BaNiP [Pnma], (101) surface plane, spin polarisation off by r2SCAN => WF 1.75 eV
B2 NbRu, (211) surface plane by r2SCAN => WF 4.05 eV
Th2As3Se [P4/nmm], (112) surface plane by r2SCAN => WF 3.51 eV
beta1-NiZn, (110) surface plane, slab thickness = 3.8 Å by PBEsol => WF 4.53 eV
HfIrSi [Pnma], (012) surface plane by r2SCAN => WF 4.06 eV
PtCuAl4 [I422], (100) surface, 12.2 Å film by PBE => WF 4.27 eV
Au2In3Sn [R3m], (11-20) surface plane, slab thickness = 9.3 Å by PBEsol => WF 4.36 eV
AgIn [C2/m], (100) surface plane, slab thickness = 7.2 Å by optB88-vdW (remark: doubtful: the k-mesh, or the interpolation on it, may be too coarse) => WF 4.38 eV